Simulation summary

[r2SCAN and r2SCAN+rVV10] Ag2WS4 (space group P-42m, #111) (remark: signs depend on the cell's orientation): r41^ion = 0.13 pm/V, r63^ion = 0.36 pm/V